First-principles data

compound	space group	case	theory	remark	result
β-lead monoxide	-	hole carriers	HSE06 + SOC	-	Seebeck coefficient (1e+18 cm⁻³ doping, 600 K) 806 μV K⁻¹; Seebeck coefficient (1e+19 cm⁻³ doping, 600 K) 608 μV K⁻¹; Seebeck coefficient (1e+20 cm⁻³ doping, 600 K) 410 μV K⁻¹; Seebeck coefficient (1e+21 cm⁻³ doping, 600 K) 213 μV K⁻¹
IO7VZn2	Pc	-	r²SCAN	-	strongest infrared line wavenumber 658 cm-1; integrated intensity of the strongest infrared absorption band 1318 km/mol; IR intensity summed over all modes 9370 km/mol; highest LO frequency of the IR-active modes 961 cm-1
amorphous 64.2ZnO-23.5Ga2O3-12.3SiO2 (mol%)	-	-	r2SCAN+rVV10	a learned potential made the glass	electronic dielectric constant εel 3.58; static dielectric constant 11.3
Sr2GeO4 (strontium orthogermanate)	I4/mmm	+1% biaxial strain in the (001) plane	PET-MAD-S 1.6 (machine-learned potential)	-	V/N 13.2 Å³ per atom